Simulation summary

Compound & Symmetry & Method & Result \\
\hline
Au10Al2Bi & Fmmm & DFT-r2SCAN & Im ε$_{inter}$ at ħω = 3 eV 8.5; Im ε$_{inter}$ at ħω = 5 eV 5.0 \\
Al2IrO6 & P321 & DFT-r2SCAN & average volume per atom 9.4 Å³/atom \\
In(001)/monolayer α-In$_{2}$Se$_{3}$ (octahedral In down) junction & - & r2SCAN+rVV10 & rigid work of separation 0.504 J/m2; vertical separation d$_{z}$ at the interface 2.951 Å; work function Φ of the contact 4.046 eV \\
VC$_{7}$S$_{2}$ & P3 & DFT-r2SCAN & ρ 2.65 g/cm^3; formation energy ΔE$_{cp}$ relative to the most competing phases 6 meV per atom; cohesion energy 6.70 eV per atom; electronic density of states at the Fermi level N(E$_{F}$) 0.13 per eV per atom \\